Simulation summary

antiperovskite Sm3TlC / r2SCAN / interband part of Im ε(ω) at a photon energy of 0.5 eV: 30 / interband part of Im ε(ω) at a photon energy of 0.75 eV: 23 / interband part of Im ε(ω) at a photon energy of 1 eV: 19 / interband part of Im ε(ω) at a photon energy of 1.25 eV: 15 / interband part of Im ε(ω) at a photon energy of 1.5 eV: 18 / interband part of Im ε(ω) at a photon energy of 2 eV: 19
SrPdCu2Ga [Imm2] / r2SCAN / interband part of Im ε(ω) at a photon energy of 3 eV: 6.9 / interband part of Im ε(ω) at a photon energy of 5 eV: 4.5
Ca2LaAg6 [P6/mmm] / r2SCAN / interband part of Im ε(ω) at a photon energy of 0.5 eV: 83 / interband part of Im ε(ω) at a photon energy of 0.75 eV: 28 / interband part of Im ε(ω) at a photon energy of 1 eV: 23 / interband part of Im ε(ω) at a photon energy of 1.25 eV: 18 / interband part of Im ε(ω) at a photon energy of 1.5 eV: 18 / interband part of Im ε(ω) at a photon energy of 2 eV: 9.7
CaCoBN [P4/nmm] / r2SCAN / interband part of Im ε(ω) at a photon energy of 3 eV: 8.3 / interband part of Im ε(ω) at a photon energy of 5 eV: 4.0
Co2Ni [Immm] / r2SCAN / interband part of Im ε(ω) at a photon energy of 0.5 eV: 65 / interband part of Im ε(ω) at a photon energy of 0.75 eV: 46 / interband part of Im ε(ω) at a photon energy of 1 eV: 38 / interband part of Im ε(ω) at a photon energy of 1.25 eV: 30 / interband part of Im ε(ω) at a photon energy of 1.5 eV: 25 / interband part of Im ε(ω) at a photon energy of 2 eV: 18
Rh5AgZn6 [Immm] / r2SCAN / interband part of Im ε(ω) at a photon energy of 0.5 eV: 51 / interband part of Im ε(ω) at a photon energy of 0.75 eV: 23 / interband part of Im ε(ω) at a photon energy of 1 eV: 18 / interband part of Im ε(ω) at a photon energy of 1.25 eV: 17 / interband part of Im ε(ω) at a photon energy of 1.5 eV: 18 / interband part of Im ε(ω) at a photon energy of 2 eV: 19
ZnAs4 [P2_1/c] / r2SCAN / interband part of Im ε(ω) at a photon energy of 0.5 eV: 2.1 / interband part of Im ε(ω) at a photon energy of 0.75 eV: 2.6 / interband part of Im ε(ω) at a photon energy of 1 eV: 4.0 / interband part of Im ε(ω) at a photon energy of 1.25 eV: 5.8 / interband part of Im ε(ω) at a photon energy of 1.5 eV: 7.2 / interband part of Im ε(ω) at a photon energy of 2 eV: 13
TiVMn2 [Fm-3m] / r2SCAN / interband part of Im ε(ω) at a photon energy of 3 eV: 18 / interband part of Im ε(ω) at a photon energy of 5 eV: 11
CaY3Cu4 [R-3m] / r2SCAN / interband part of Im ε(ω) at a photon energy of 3 eV: 6.7 / interband part of Im ε(ω) at a photon energy of 5 eV: 7.6
LaPt3 [R-3m] / r2SCAN / interband part of Im ε(ω) at a photon energy of 3 eV: 15 / interband part of Im ε(ω) at a photon energy of 5 eV: 8.3
Ag5AuZn2 [Pbam] / r2SCAN / interband part of Im ε(ω) at a photon energy of 0.5 eV: 123 / interband part of Im ε(ω) at a photon energy of 0.75 eV: 40 / interband part of Im ε(ω) at a photon energy of 1 eV: 17 / interband part of Im ε(ω) at a photon energy of 1.25 eV: 8.5 / interband part of Im ε(ω) at a photon energy of 1.5 eV: 5.0 / interband part of Im ε(ω) at a photon energy of 2 eV: 3.6
MoCo3Ga2 [P4/mmm] / r2SCAN / interband part of Im ε(ω) at a photon energy of 3 eV: 19 / interband part of Im ε(ω) at a photon energy of 5 eV: 11
Ca3Zn2Si2 [C2/m] / r2SCAN / interband part of Im ε(ω) at a photon energy of 0.5 eV: 18 / interband part of Im ε(ω) at a photon energy of 0.75 eV: 16 / interband part of Im ε(ω) at a photon energy of 1 eV: 16 / interband part of Im ε(ω) at a photon energy of 1.25 eV: 11 / interband part of Im ε(ω) at a photon energy of 1.5 eV: 9.8 / interband part of Im ε(ω) at a photon energy of 2 eV: 20
Pd2InGa2 [P-3m1] / r2SCAN / interband part of Im ε(ω) at a photon energy of 0.5 eV: 26 / interband part of Im ε(ω) at a photon energy of 0.75 eV: 15 / interband part of Im ε(ω) at a photon energy of 1 eV: 18 / interband part of Im ε(ω) at a photon energy of 1.25 eV: 15 / interband part of Im ε(ω) at a photon energy of 1.5 eV: 15 / interband part of Im ε(ω) at a photon energy of 2 eV: 26
LaIn3 [Pm-3m] / r2SCAN / interband part of Im ε(ω) at a photon energy of 3 eV: 6.2 / interband part of Im ε(ω) at a photon energy of 5 eV: 8.4
NaPtCd2 [Fm-3m] / r2SCAN / interband part of Im ε(ω) at a photon energy of 3 eV: 11 / interband part of Im ε(ω) at a photon energy of 5 eV: 3.4
TiRhZnIn [F-43m] / r2SCAN / interband part of Im ε(ω) at a photon energy of 0.5 eV: 0.07 / interband part of Im ε(ω) at a photon energy of 0.75 eV: 0.02 / interband part of Im ε(ω) at a photon energy of 1 eV: 9.1 / interband part of Im ε(ω) at a photon energy of 1.25 eV: 74 / interband part of Im ε(ω) at a photon energy of 1.5 eV: 41 / interband part of Im ε(ω) at a photon energy of 2 eV: 21
CaY2Au4In [R-3m] / r2SCAN / interband part of Im ε(ω) at a photon energy of 0.5 eV: 83 / interband part of Im ε(ω) at a photon energy of 0.75 eV: 66 / interband part of Im ε(ω) at a photon energy of 1 eV: 40 / interband part of Im ε(ω) at a photon energy of 1.25 eV: 36 / interband part of Im ε(ω) at a photon energy of 1.5 eV: 21 / interband part of Im ε(ω) at a photon energy of 2 eV: 15
Mg3Au4Al [P4/mmm] / r2SCAN / interband part of Im ε(ω) at a photon energy of 0.5 eV: 35 / interband part of Im ε(ω) at a photon energy of 0.75 eV: 40 / interband part of Im ε(ω) at a photon energy of 1 eV: 27 / interband part of Im ε(ω) at a photon energy of 1.25 eV: 30 / interband part of Im ε(ω) at a photon energy of 1.5 eV: 34 / interband part of Im ε(ω) at a photon energy of 2 eV: 18
Ir5Zn2SiB2 [P4/mbm] / r2SCAN / interband part of Im ε(ω) at a photon energy of 3 eV: 14 / interband part of Im ε(ω) at a photon energy of 5 eV: 11
Mg14GaSn [Amm2] / r2SCAN / interband part of Im ε(ω) at a photon energy of 3 eV: 3.8 / interband part of Im ε(ω) at a photon energy of 5 eV: 0.76
ScFe3C [Pm-3m] / r2SCAN / interband part of Im ε(ω) at a photon energy of 0.5 eV: 69 / interband part of Im ε(ω) at a photon energy of 0.75 eV: 27 / interband part of Im ε(ω) at a photon energy of 1 eV: 18 / interband part of Im ε(ω) at a photon energy of 1.25 eV: 17 / interband part of Im ε(ω) at a photon energy of 1.5 eV: 15 / interband part of Im ε(ω) at a photon energy of 2 eV: 15
SrNiSb [C2/m] / r2SCAN+rVV10 / interband part of Im ε(ω) at a photon energy of 0.5 eV: 25 / interband part of Im ε(ω) at a photon energy of 0.75 eV: 11 / interband part of Im ε(ω) at a photon energy of 1 eV: 10 / interband part of Im ε(ω) at a photon energy of 1.25 eV: 14 / interband part of Im ε(ω) at a photon energy of 1.5 eV: 12 / interband part of Im ε(ω) at a photon energy of 2 eV: 11
Cu2SnO3 [Imm2] / r2SCAN / interband part of Im ε(ω) at a photon energy of 0.5 eV: 12 / interband part of Im ε(ω) at a photon energy of 0.75 eV: 7.4 / interband part of Im ε(ω) at a photon energy of 1 eV: 9.3 / interband part of Im ε(ω) at a photon energy of 1.25 eV: 9.1 / interband part of Im ε(ω) at a photon energy of 1.5 eV: 6.6 / interband part of Im ε(ω) at a photon energy of 2 eV: 4.4